Calculations on wurtzite silver iodide with RPBE yield a conventional cell volume (4 atoms) of 156.8 Å³ and a volume per atom of 39.20 Å³.
Calculations on isoferroplatinum (Pt3Fe) with LDA (remark: not the ground state) yield a conventional cell volume (4 atoms) of 55.87 Å³.
With r2SCAN, we obtain for Ni8Pt (I4/mmm) a conventional cell volume (18 atoms) of 200.3 Å³.
Calculations on Al6Si5 (R-3c) with HSE06 yield a conventional cell volume (hexagonal axes) of 1260 Å³, a number of atoms in the cell of 66 and a volume per atom of 19.10 Å³.